DFT results

Formula  Symmetry  Functional  Main peak position of the TDDFT energy-loss function [eV]
Mg₂RhSi  P6₃/mmc  time-dependent r2SCAN  16.8